DFT results

## La₆NbNi (space group P6₃/mmc)
r2SCAN meta-GGA results
density ρ: 6.70 g/cm^3
energy of cohesion: 4.22 eV atom⁻¹
DOS at EF: 1.08 per eV per atom

## Zr₄PdCuGe₄P₂S₂ (space group P-4m2)
r2SCAN meta-GGA results
density ρ: 6.69 g/cm^3
decomposition energy (negative if stable): 37 meV/atom
energy of cohesion: 5.24 eV atom⁻¹
DOS at EF: 0.23 per eV per atom

## Ga4AlP2BiSb2 (space group Cm)
r2SCAN meta-GGA results
density ρ: 5.316 g/cm^3
mean distance to the closest neighbouring atom: 2.491 Å
unit-cell edge length a: 13.78 Å
lattice parameter b: 4.172 Å
unit cell dimension c: 10.24 Å
conventional unit cell angle β: 119.5 degrees

## Ta₃Ni₄ (space group I4/mmm)
r2SCAN meta-GGA results
density ρ: 13.46 g/cm^3
mean distance to the closest neighbouring atom: 2.577 Å
unit-cell edge length a: 3.145 Å
unit cell dimension c: 19.39 Å
d_avg (Ta site to first-shell neighbours): 2.798 Å

## a-SiTeSe (atomic ratio Si:Te:Se = 12:49:39)
r2SCAN+rVV10 results
remark: a learned potential made the glass
density ρ: 4.79 g/cm^3

## Au₃Cu₄In₂ (space group C2/m)
DFT (PBEsol) results
density ρ: 12.93 g/cm^3
lattice parameter b: 4.086 Å
unit cell dimension c: 8.238 Å
conventional unit cell angle β: 103.1 degrees
average of the 12 shortest interatomic distances from the Cu site: 2.790 Å

## SrPbO3 (space group C2/m)
HSE06 hybrid DFT results
density ρ: 6.979 g/cm^3
mean distance to the closest neighbouring atom: 2.178 Å
unit-cell edge length a: 12.39 Å
lattice parameter b: 3.936 Å
unit cell dimension c: 6.706 Å
conventional unit cell angle β: 94.28 degrees
measured: SrPbO3 (perovskite, Pnma): density 7.828 g/cm³ (from unit-cell volume)

## a-Si–Mg–O–N (38.8 at.% Si, 2.5 at.% Mg, 15.8 at.% O and 42.9 at.% N)
r2SCAN+rVV10 results
remark: a learned potential made the glass
density ρ: 2.87 g/cm^3

## WBeC₂ (space group I-42d)
r2SCAN meta-GGA results
density ρ: 7.99 g/cm^3
energy of cohesion: 6.26 eV atom⁻¹
DOS at EF: 0.027 per eV per atom

## Ba5In3HfTa3O18 (space group P1)
r2SCAN meta-GGA results
density ρ: 7.95 g/cm^3
energy of cohesion: 6.29 eV atom⁻¹

## Zn₂MnO₃ (space group Cmc2₁)
r2SCAN meta-GGA results
density ρ: 5.28 g/cm^3
decomposition energy (negative if stable): 19 meV/atom
energy of cohesion: 4.16 eV atom⁻¹

## MgCd₂ZnSe₄ (space group I-4)
r2SCAN+rVV10 results
density ρ: 5.00 g/cm^3
decomposition energy (negative if stable): 12 meV/atom
energy of cohesion: 3.05 eV atom⁻¹

## Ca₄BiTe₂Cl (space group I4/mmm)
r2SCAN meta-GGA results
density ρ: 4.330 g/cm^3
mean distance to the closest neighbouring atom: 3.140 Å
unit-cell edge length a: 6.305 Å
unit cell dimension c: 12.73 Å
average of the 6 shortest interatomic distances from the Bi site: 3.141 Å

## Ba2BiIrO6 (space group Fm-3m)
r2SCAN meta-GGA results
density ρ: 8.35 g/cm^3

## zinc-blende indium bismuthide
r2SCAN+rVV10 results
density ρ: 7.10 g/cm^3
energy of cohesion: 2.64 eV atom⁻¹
DOS at EF: 0.02 per eV per atom

## calcium tetrafluoroborate (space group C2/c)
r2SCAN meta-GGA results
density ρ: 2.10 g/cm^3

## FeCo3Si8 (space group Pm-3m)
r2SCAN meta-GGA results
density ρ: 5.03 g/cm^3
decomposition energy (negative if stable): 54 meV/atom
energy of cohesion: 5.00 eV atom⁻¹
DOS at EF: 0.49 per eV per atom

## SrGa₆ (space group P4/mmm)
r2SCAN meta-GGA results
density ρ: 5.75 g/cm^3

## cotunnite-type calcium fluoride
r2SCAN meta-GGA results
density ρ: 3.52 g/cm^3
decomposition energy (negative if stable): 35 meV/atom
energy of cohesion: 5.49 eV atom⁻¹
measured: CaF2 (Fm-3m): cohesive energy 1548 kJ/mol; CaF2 (fluorite, Fm-3m): density 3.186 g/cm³ (from X-ray cell)

## TiWN₃ (space group Imm2)
r2SCAN meta-GGA results
density ρ: 8.34 g/cm^3
energy of cohesion: 6.37 eV atom⁻¹
DOS at EF: 0.26 per eV per atom

## Ni25RhPt5AuGe30BAs (space group Pm)
r2SCAN meta-GGA results
density ρ: 9.35 g/cm^3
decomposition energy (negative if stable): 38 meV/atom
energy of cohesion: 4.63 eV atom⁻¹
DOS at EF: 0.28 per eV per atom

## Sr₅Ga₆O₁₄ (space group P2₁/c)
r2SCAN meta-GGA results
density ρ: 4.93 g/cm^3
decomposition energy (negative if stable): 4 meV/atom
energy of cohesion: 5.19 eV atom⁻¹

## amorphous Ge40In17Te43
r2SCAN+rVV10 results
remark: a learned potential made the glass
density ρ: 5.750 g/cm^3
Young's modulus of elasticity: 36.696 GPa
mean coordination number ⟨r⟩: 3.380
bond length averaged over all bonds: 2.752 Å
formation energy: -0.035 eV atom⁻¹

## CuGa2AsS2 (space group I-4m2)
r2SCAN+rVV10 results
density ρ: 4.80 g/cm^3
decomposition energy (negative if stable): 39 meV/atom
energy of cohesion: 3.82 eV atom⁻¹